Calculated properties

When monoclinic Li5Cr2RuO8 (space group C2, no. 5) is calculated with DFT (r2SCAN), the ρ_calc is 4.48 g/cm^3, the formation energy with respect to competing phases is 37 meV/atom and the cohesive energy is 4.84 eV atom⁻¹. When 10^20.22 cm⁻³ Ga-doped germanium grown at a temperature of 600 °C is calculated with VASP (PBEsol with hybrid band edges), the log₁₀ of the valence-band hole concentration in cm⁻³ is 20.22.